DFT results

1. SnSi4O9 (C2), under 6 GPa: DFT-HSE06 calculated bandgap 4.39 eV